Computed values

- rhombohedral Ce$_{5}$Fe$_{2}$B$_{6}$ [No. 166]: r2SCAN unit-cell volume (hexagonal axes, 39 atoms) 606.8 Å³
- trigonal BaMgHg$_{2}$Al$_{2}$ [No. 164]: SevenNet-l3i5 (machine-learned potential) unit-cell volume 155.1 Å³, number of formula units Z 1, volume per atom 25.85 Å³
- trigonal LiScS$_{2}$ [No. 156]: PBEsol unit-cell volume (8 atoms) 141.0 Å³, volume per atom 17.62 Å³
- tetragonal Heusler Rh$_{2}$FeSn: PBE0 unit-cell volume (8 atoms) 119.2 Å³, volume per atom 14.90 Å³
- rhombohedral Ba$_{2}$AgO$_{2}$Br [No. 166]: r²SCAN+rVV10 unit-cell volume (hexagonal axes) 479.0 Å³, number of formula units Z 3, volume per atom 26.61 Å³
- orthorhombic Sr$_{5}$Sn$_{2}$Ge [No. 46]: r2SCAN unit-cell volume 1161 Å³, number of formula units Z 4, volume per atom 36.29 Å³
- MgCdCl4 [P2/m]: PBEsol+D3 unit-cell volume 136.1 Å³, number of formula units Z 1
- monoclinic Ti$_{2}$SnO$_{5}$ [No. 11]: r2SCAN unit-cell volume (Z = 2) 223.8 Å³, volume per atom 13.99 Å³
- rhombohedral RbWF$_{7}$ [No. 146]: r2SCAN unit-cell volume (hexagonal axes) 464.9 Å³, number of formula units Z 3, volume per atom 17.22 Å³
- monoclinic SbAs$_{3}$Se$_{2}$Te$_{4}$ [No. 6]: rev-vdW-DF2 unit-cell volume 276.7 Å³, number of atoms in the cell 10
- HfTa [R-3m]: PBEsol unit-cell volume (hexagonal axes, 6 atoms) 118.4 Å³, volume per atom 19.74 Å³
- monoclinic Ba$_{5}$SrFe$_{4}$Ga$_{2}$Si$_{3}$O$_{21}$ [No. 3]: r²SCAN+U unit-cell volume (72 atoms) 1115 Å³
- zircon-type ScAsO$_{4}$: MACE-MPA-0 (machine-learned potential) unit-cell volume 290.8 Å³, number of formula units Z 4
- monoclinic PbTiO$_{3}$ [No. 12]: r²SCAN+rVV10 unit-cell volume (Z = 4) 273.2 Å³
- rhombohedral LiAlSiO$_{4}$ [No. 146]: r2SCAN unit-cell volume (hexagonal axes, 21 atoms) 294.6 Å³
- post-perovskite Mn2O3 [Cmcm]: PBEsol unit-cell volume 182.9 Å³, number of formula units Z 4
- tetragonal Ba$_{4}$CaSn$_{5}$O$_{15}$ [No. 123]: rigid-ion Morse (force field) unit-cell volume 345.5 Å³, number of formula units Z 1
- NpAsS [P4/nmm]: LDA unit-cell volume (Z = 2) 111.8 Å³, volume per atom 18.63 Å³
- SnMo$_{6}$Se$_{8}$ Chevrel phase: r2SCAN unit-cell volume (hexagonal axes, Z = 3) 958.5 Å³, volume per atom 21.30 Å³
- Rb2Ga2Br5Cl [P1]: r2SCAN unit-cell volume 363.2 Å³, number of formula units Z 1
- monoclinic Ba$_{4}$N$_{2}$FBr [No. 12]: SevenNet-0+D3(BJ) (machine-learned potential) unit-cell volume (16 atoms) 417.3 Å³, volume per atom 26.08 Å³
- alpha-FeSi$_{2}$: PET-OMat-S (machine-learned potential) unit-cell volume (Z = 1) 37.55 Å³, volume per atom 12.52 Å³
- orthorhombic ordered Hf$_{0.25}$Ti$_{0.75}$O$_{2}$ [No. 71]: CHGNet 0.3.0 (machine-learned potential) unit-cell volume 268.4 Å³, number of atoms in the cell 24
- triclinic Sb$_{8}$Se$_{9}$S$_{3}$ [No. 2]: r²SCAN+rVV10 unit-cell volume 1087 Å³, number of formula units Z 2